Simulation summary

Crystal & Symmetry & Theory & Result \\
\hline
aluminium tantalate (AlTaO$_4$) & I$\bar{4}$m2 & PBE & cell volume V 141.2 Å³; number of atoms in the cell 12 \\
Cu2HgSnTe2Se2 & Fmm2 & r2SCAN & cell volume V (32 atoms) 877.1 Å³; volume per atom 27.41 Å³ \\